Calculated properties

DFT-PBEsol predicts that Cu3Au-type MnPt$_{3}$ (noncoplanar tetrahedral spin state) (remark: doubtful) has a relative total energy (ferromagnetic start = 0) of 51.10 meV per Mn atom.